Calculated properties

hafnium(III) nitride (HfN) (P6_3/mmc) by DFT-r2SCAN -> 300 K resistivity of 8-nm-wide square nanowires calculated with the r²SCAN functional 38.5 μΩ cm
potassium cadmium tin phosphide (K2Cd2SnP) (P4mm) by DFT-r2SCAN -> 300 K resistivity of 8-nm-wide square nanowires calculated with the r²SCAN functional 27.5 μΩ cm
lanthanum aluminum bromide (La2Al2Br) (P6_3/mmc) by DFT-r2SCAN -> 300 K resistivity of 8-nm-wide square nanowires calculated with the r²SCAN functional 42.8 μΩ cm
Zr2AsTe (P6_3/mmc) by DFT-r2SCAN -> 300 K resistivity of 8-nm-wide square nanowires calculated with the r²SCAN functional 49.6 μΩ cm
Lu2PS (R-3m) by DFT-r2SCAN -> 300 K resistivity of 8-nm-wide square nanowires calculated with the r²SCAN functional 32.3 μΩ cm
Sc4N3S (C2/m) by DFT-r2SCAN -> 300 K resistivity of 8-nm-wide square nanowires calculated with the r²SCAN functional 42.3 μΩ cm, density × phonon-limited electrical resistivity at 300 K 77.8 μΩ cm g/cm³
KRh2P2 (I4/mmm) by DFT-r2SCAN -> 300 K resistivity of 8-nm-wide square nanowires calculated with the r²SCAN functional 27.0 μΩ cm
ThAg2 intermetallic (P6/mmm) by DFT-r2SCAN -> 300 K resistivity of 8-nm-wide square nanowires calculated with the r²SCAN functional 27.8 μΩ cm
lithium platinum hydride (Li2Pt2H3) (Pmmm) by DFT-r2SCAN -> 300 K resistivity of 8-nm-wide square nanowires calculated with the r²SCAN functional 5.8 μΩ cm
radium aluminum silicide (Ra3Al2Si2) (Immm) by DFT-r2SCAN -> 300 K resistivity of 8-nm-wide square nanowires calculated with the r²SCAN functional 63.1 μΩ cm
RaCaRh2H6 (Fm-3m) by DFT-r2SCAN -> 300 K resistivity of 8-nm-wide square nanowires calculated with the r²SCAN functional 25.7 μΩ cm